First-principles data

Crystal & Space group & Functional & D_calc [g/cm3] & E_compound − E_competing phases [meV/atom] & E_coh per atom [eV per atom] \\
\hline
C₂N₄SrZn & I4̄2d & r2SCAN & 3.52 & -3 & 5.28 \\